Simulation summary

With r2SCAN, we obtain for BaAg2SiSeS3 (Cm) a conventional cell volume of 381.9 Å³, a number of atoms in the cell of 16 and a volume per atom of 23.87 Å³.